MnPtRhO6 (#163)
functional: DFT (r2SCAN)
average Bader volume of Mn: 7.2 Å3
average Bader volume of Pt: 11.6 Å3
average Bader volume of Rh: 10.4 Å3
average Bader volume of O: 10.0 Å3

Au8Ag2InGa (#12)
functional: hybrid DFT (HSE06)
formation enthalpy: -0.09 eV/atom

Cs3Bi2Br9 (P-3m1)
functional: r2SCAN+rVV10
bulk modulus divided by modulus of rigidity: 1.91
compressional wave velocity: 2.35 km s⁻¹
transverse elastic wave velocity v_t: 1.31 km s⁻¹
mean sound speed: 1.46 km s⁻¹
θ_D: 129 K
minimum phonon thermal conductivity: 0.25 W/(m K)

Cu2NiAlSe4 (#82), double counting: fixed, bands: pbesol, kelvin: 600
functional: PBEsol+DMFT at 600 K with a fixed double counting, paramagnetic
gap in the paramagnetic DMFT spectral function: 0.0 eV
DMFT mass enhancement: 1.45
Sommerfeld coefficient γ per formula unit from DMFT: 19.7 mJ/(mol K²)
maximum persistent local magnetic moment along one axis in the paramagnetic state (DMFT): 0.47 Bohr magnetons
maximum root-mean-square z component of the instantaneous local moment in DMFT: 1.12 Bohr magnetons

MgSO3·5H2O (P-1)
functional: r2SCAN+rVV10
K_0: 38 GPa

CuAu-ordered CuInS2 (P-4m2), -1.5% biaxial strain in the (110) plane
functional: DFT-LDA
strain energy E_s: 2.240 meV atom⁻¹
direction-averaged in-plane stress σ_ip (positive for tension): -1.191 GPa

Mn3Pt4Au (Pmmm)
functional: DFT (r2SCAN)
volume dependence of the magnetic moment, ∂ln m/∂ln V: 0.39
incompressibility K: 187 GPa

Li2CoGeO4 (#7)
functional: r2SCAN+U
ΔE_hull: 0.0 meV atom⁻¹
mass per unit volume: 4.00 g/cc

ZrPtAu (#63)
functional: DFT (r2SCAN)
unscreened free-carrier plasma energy ħω_p: 4.53 eV
lowest bare plasma energy over all polarisations: 4.33 eV
lowest plasmon energy: 12.14 eV
absorptance averaged over the solar spectrum in the opaque limit: 54 %
T_vis of a 10 nm film: 26 %
energy width ΔE of the hyperbolic window: 0.00 eV

Cd3Zn2Se2Te3 (R3m)
functional: DFT (PBEsol)
formation enthalpy: -0.46 eV/atom

Sc6SeTe8 (#156), -1% (0001) biaxial strain
functional: rev-vdW-DF2
strain energy E_s: 1.684 meV atom⁻¹
direction-averaged in-plane stress σ_ip (positive for tension): -0.895 GPa

Na3Cu(CO3)(PO4) (#11)
functional: r2SCAN+U
minimum C–O interatomic distance: 1.27 Å
minimum P–O interatomic distance: 1.52 Å
minimum Cu–O interatomic distance: 1.94 Å
minimum Na–O interatomic distance: 2.24 Å

Cd2SnSiP4 (#82), vacant cadmium site (Va_Cd), 2c position, (x, y, z) = (0, 0.5, 0.25), growth chemical potentials minimizing the defect's E_form
functional: r2SCAN with HSE06 band edges
formation energy for E_F in the middle of the band gap: 1.75 eV

Ta3Ru4Sn (#47)
functional: DFT (r2SCAN)
5d-projected electron count per Ta site in the occupied bands: 3.7
occupied Ta 5d band center relative to the Fermi level: -3.59 eV
4d-projected electron count per Ru site in the occupied bands: 7.4
occupied Ru 4d band center relative to the Fermi level: -3.32 eV
5s-projected electron count per Sn site in the occupied bands: 1.2
occupied Sn 5s band center relative to the Fermi level: -9.20 eV

Sc2NiPd (#123)
functional: DFT (r2SCAN)
unscreened free-carrier plasma energy ħω_p: 6.26 eV
lowest plasmon energy: 12.01 eV
localized surface plasmon resonance quality factor −ε_1/ε_2 at 633 nm: 0.32
absorptance averaged over the solar spectrum in the opaque limit: 39 %
T_vis of a 10 nm film: 49 %
energy width ΔE of the hyperbolic window: 0.00 eV

AgTa2F12 (#2)
functional: r2SCAN+rVV10 shifted to the HSE06 gap
refractive index at 589 nm at 40° to the c axis: 1.54
real part of the refractive index at 589 nm with the electric field 13° off the b axis: 1.63
n (λ = 589 nm, E at 50° to a): 1.64

BaSrCa2Te4 (P2/m), (31-1) surface, ending in BaCaTe2 (out of BaSrCa2Te4) over BaSrCa2Te4, from the bulk band edges
functional: r2SCAN+rVV10
surface EA: 2.66 eV

Zn2HfO4 (#55)
functional: DFT (PBEsol)
K_0: 169 GPa

Hf8C5N3 (#166)
functional: DFT (r2SCAN)
N(E_F): 0.20 per eV per atom

a-SiO2/largely crystalline HfO2 stack with a dipole layer of 50% Ga/50% Mo oxide
functional: DFT (r2SCAN)
remark: a learned potential made the glass
added stack thickness Δt: 3.352 Å

CsCoRhF6 (#74)
functional: r2SCAN+U
density of states effective mass for electrons: 7.8 mₑ
N_c at 300 K: 5.5e+20 per cm³
energy separation to the next conduction band of the same spin: 0.78 eV
valence-band hole effective mass: 13 mₑ
hole DOS effective mass: 9.2 mₑ
effective density of states in the valence band at 300 K: 7e+20 per cm³

TiPN3 (#38)
functional: DFT (r2SCAN)
EFG V_zz (Ti): 8.79 ×10²¹ V/m²
η_Q(Ti): 0.30
magnitude of the Ti quadrupole coupling constant: 52.5 MHz
highest-frequency Ti NQR line: 11.1 MHz
EFG V_zz (P): -4.64 ×10²¹ V/m²
η_Q(P): 0.22

amorphous Ga2O3, I on O's site
functional: hybrid DFT (HSE06)
remark: this method failed its lab check; a learned potential made the glass; often metastable; the carrier often lies away from the defect
standard deviation of the (+1/-1) charge transition level above the VBM across sites: 0.26 eV

Tl2LaMnBr8 (#2)
functional: r2SCAN+U+rVV10
average Bader volume of Tl: 30.9 Å3
average Bader volume of La: 22.2 Å3
average Bader volume of Mn: 11.2 Å3
average Bader volume of Br: 36.4 Å3